Crystal & Symmetry & Theory & Shear modulus of elasticity [GPa] & Tensile modulus [GPa] & Transverse contraction ratio & Density ρ [g cm⁻³] & B [GPa] & A^U \\
\hline
intermetallic SrMg4Au5 & P4/mmm & DFT (r2SCAN) & 28.1 & 75.4 & 0.34 & 10.1 & 77.9 & 1.5 \\